Simulation summary

crystal, space group, functional, remark, result
orthorhombic LaO4Ta, -, DFT-PBE, -, unit cell volume 337.4 Å³; number of atoms in the cell 24
Yb6O6SeS2, P-31m, MACE-MPA-0 (machine-learned potential), doubtful: it relaxed to a cell whose proportions differ from the given one's by over 8%, unit cell volume (Z = 1) 275.5 Å³
AlBiCdTe, "Cm, no. 8", TM, -, unit cell volume 262.7 Å³; number of atoms in the cell 8; volume per atom 32.84 Å³
Au4LiPd2, Immm, PET-MAD-S 1.6 (machine-learned potential), -, volume of the conventional unit cell 227.8 Å³; number of formula units Z 2; volume per atom 16.27 Å³